At the HSE06 level, AlBNP (Pmm2, #25) (-3% (010) biaxial strain, out-of-plane dimension fixed) shows a lowest zone-center optical phonon frequency (negative if imaginary) of 287.2 cm-1.

At the MACE-MPA-0+D3(BJ) (machine-learned potential) level, Bi3AsTe6 (R3m, #160) shows a lowest zone-center optical phonon frequency (negative if imaginary) of 22.66 cm-1.

At the PET-MAD-S 1.6 (machine-learned potential) level, CuO (P3m1, #156) shows a lowest zone-center optical phonon frequency (negative if imaginary) of 34.49 cm-1.

According to PBEsol, MgZnTe2 (P-4m2, #115) has a lowest zone-center optical phonon frequency (negative if imaginary) of 52.88 cm-1, an isotropic average of the lattice thermal conductivity tensor at 300 K of 9.705 W/mK, a phonon thermal conductivity perpendicular to the c-axis at 300 K of 10.43 W/mK, a lattice thermal conductivity parallel to c (300 K) of 8.261 W/mK and an isotopically pure lattice thermal conductivity κ_pure at 300 K, averaged over x, y and z of 10.03 W/mK.

At the PET-OMat-S (machine-learned potential) level, Ca2CuGe2 (C2/m, #12) shows a lowest zone-center optical phonon frequency (negative if imaginary) of 73.81 cm-1.

At the HSE06 level, HfAlSi (Fdd2) shows a lowest zone-center optical phonon frequency (negative if imaginary) of 84.32 cm-1.

According to MACE-MPA-0 (machine-learned potential), RhSn2 (I4/mcm, #140) (+2% (001) biaxial strain, out-of-plane dimension fixed) has a lowest zone-center optical phonon frequency (negative if imaginary) of 76.13 cm-1.

According to PET-MAD-S 1.6 (machine-learned potential), Cu2SnTe3 (Imm2, #44) has a lowest zone-center optical phonon frequency (negative if imaginary) of 47.27 cm-1.

At the PET-MAD-S 1.6 (machine-learned potential) level, SrAsPN4 (Cc) shows a lowest zone-center optical phonon frequency (negative if imaginary) of 98.16 cm-1.

At the r2SCAN level, PdCaF6 (R-3, #148) shows a lowest zone-center optical phonon frequency (negative if imaginary) of 111.9 cm-1.

According to PBEsol, Nb7Fe6 μ phase has a lowest zone-center optical phonon frequency (negative if imaginary) of 81.73 cm-1.

According to PBEsol, LiAlSe2 (I-42d, #122) (using the LiAlS2 cell parameters) has a lowest zone-center optical phonon frequency (negative if imaginary) of 53.12 cm-1, a mean clamped-ion dielectric constant of 5.413, a zero-frequency electronic refractive index (directional average) of 2.326 and a ne − no of 0.026.